With harmonic phonons (r²SCAN+U, with PBEsol+U's Born charges), we obtain for Cu1 Ni4 O5 in #63 a S_vib (298 K, r2SCAN+U) of 190 J/(mol K), a harmonic isochoric heat capacity at 298 K from r2SCAN with a Hubbard U correction of 201 J/(mol K), a lowest phonon frequency at cell-doubling wave vectors (r2SCAN+U, negative if imaginary) of 12 cm^-1, a ratio of upper to lower edge of the lowest phonon band gap (r2SCAN+U, 1 if no gap) of 1, a r2SCAN+U wavenumber of the highest optical mode at Γ excluding the non-analytical term of 580 cm^-1 and a lowest phonon frequency ω_min in r2SCAN+U (negative if imaginary, otherwise set to 0) of 0 cm^-1.
With harmonic phonons (r²SCAN+U, with PBEsol+U's Born charges), we obtain for CoMoO3(SeO3)·H2O in #2 a S_vib (298 K, r2SCAN+U) of 212 J/(mol K), a harmonic isochoric heat capacity at 298 K from r2SCAN with a Hubbard U correction of 199 J/(mol K), a lowest phonon frequency at cell-doubling wave vectors (r2SCAN+U, negative if imaginary) of 30 cm^-1, a ratio of upper to lower edge of the lowest phonon band gap (r2SCAN+U, 1 if no gap) of 1.05, a r2SCAN+U wavenumber of the highest optical mode at Γ excluding the non-analytical term of 3435 cm^-1 and a lowest phonon frequency ω_min in r2SCAN+U (negative if imaginary, otherwise set to 0) of 0 cm^-1.
With harmonic phonons (r²SCAN+U, with PBEsol+U's Born charges), we obtain for Ca3 Mn2 O12 Si3 in #88 a S_vib (298 K, r2SCAN+U) of 302 J/(mol K), a harmonic isochoric heat capacity at 298 K from r2SCAN with a Hubbard U correction of 346 J/(mol K), a lowest phonon frequency at cell-doubling wave vectors (r2SCAN+U, negative if imaginary) of 45 cm^-1, a ratio of upper to lower edge of the lowest phonon band gap (r2SCAN+U, 1 if no gap) of 1.21, a r2SCAN+U wavenumber of the highest optical mode at Γ excluding the non-analytical term of 995 cm^-1 and a lowest phonon frequency ω_min in r2SCAN+U (negative if imaginary, otherwise set to 0) of 0 cm^-1.
Calculations on cupromolybdite (Cu3Mo2O9) with harmonic phonons (r²SCAN+U, with PBEsol+U's Born charges) yield a S_vib (298 K, r2SCAN+U) of 316 J/(mol K), a harmonic isochoric heat capacity at 298 K from r2SCAN with a Hubbard U correction of 265 J/(mol K), a lowest phonon frequency at cell-doubling wave vectors (r2SCAN+U, negative if imaginary) of 22 cm^-1, a ratio of upper to lower edge of the lowest phonon band gap (r2SCAN+U, 1 if no gap) of 1.16, a r2SCAN+U wavenumber of the highest optical mode at Γ excluding the non-analytical term of 1008 cm^-1 and a lowest phonon frequency ω_min in r2SCAN+U (negative if imaginary, otherwise set to 0) of 0 cm^-1.